Simulation summary

* lithium azide (space group C2/m, no. 12): DFT (r2SCAN) electron Frohlich coupling 5.67, hole Frohlich coupling 6.50, mean longitudinal polar phonon 57 meV